Calculated properties

## BaCs2Se4Th (space group P2/m, no. 10)
r2SCAN+rVV10 shifted to the HSE06 gap results
theoretical onset–gap separation (E_onset − E_gap): 0.58 eV
direct-transition absorption onset at α = 10 × 10⁴ cm⁻¹: 3.44 eV
direct absorption coefficient at 589 nm: 0.00 per μm
maximum theoretical PV efficiency for a 0.5-micrometer-thick absorber (direct absorption only): 3.7 %

## Ba6OS15Ti5 (space group C2221, no. 20)
r2SCAN shifted to the HSE06 gap results
theoretical onset–gap separation (E_onset − E_gap): 0.07 eV
direct-transition absorption onset at α = 10 × 10⁴ cm⁻¹: 2.06 eV
direct absorption coefficient at 589 nm: 12 per μm
maximum theoretical PV efficiency for a 0.5-micrometer-thick absorber (direct absorption only): 29.4 %

## Tl2Y2Te3Se (space group P3m1)
r2SCAN+rVV10 shifted to the HSE06 gap results
theoretical onset–gap separation (E_onset − E_gap): 1.48 eV
direct-transition absorption onset at α = 10 × 10⁴ cm⁻¹: 2.96 eV
direct absorption coefficient at 589 nm: 0.00 per μm
maximum theoretical PV efficiency for a 0.5-micrometer-thick absorber (direct absorption only): 3.8 %

## S4SnSr3 (space group Pmmm, no. 47)
r2SCAN+rVV10 shifted to the HSE06 gap results
theoretical onset–gap separation (E_onset − E_gap): 0.23 eV
direct-transition absorption onset at α = 10 × 10⁴ cm⁻¹: 2.23 eV
direct absorption coefficient at 589 nm: 0.00 per μm
maximum theoretical PV efficiency for a 0.5-micrometer-thick absorber (direct absorption only): 16.3 %

## FrGdPo2 (space group R-3m, no. 166)
r2SCAN+rVV10 shifted to the HSE06 gap results
theoretical onset–gap separation (E_onset − E_gap): 0.32 eV
direct-transition absorption onset at α = 10 × 10⁴ cm⁻¹: 2.45 eV
direct absorption coefficient at 589 nm: 2.1 per μm
maximum theoretical PV efficiency for a 0.5-micrometer-thick absorber (direct absorption only): 20.5 %

## AgBaCdCl6 (space group C2, no. 5)
r2SCAN+rVV10 shifted to the HSE06 gap results
theoretical onset–gap separation (E_onset − E_gap): 0.11 eV
direct-transition absorption onset at α = 10 × 10⁴ cm⁻¹: 2.58 eV
direct absorption coefficient at 589 nm: 1.5 per μm
maximum theoretical PV efficiency for a 0.5-micrometer-thick absorber (direct absorption only): 18.8 %

## CdGaO5W (space group C2/c, no. 15)
r2SCAN+U shifted to the HSE06 gap results
theoretical onset–gap separation (E_onset − E_gap): 0.59 eV
direct-transition absorption onset at α = 10 × 10⁴ cm⁻¹: 3.92 eV
direct absorption coefficient at 589 nm: 3.9 per μm
maximum theoretical PV efficiency for a 0.5-micrometer-thick absorber (direct absorption only): 16.4 %

## SrPbGeS4 (space group P21/m)
r2SCAN+rVV10 shifted to the HSE06 gap results
theoretical onset–gap separation (E_onset − E_gap): 0.47 eV
direct-transition absorption onset at α = 10 × 10⁴ cm⁻¹: 3.51 eV
direct absorption coefficient at 589 nm: 0.00 per μm
maximum theoretical PV efficiency for a 0.5-micrometer-thick absorber (direct absorption only): 4.8 %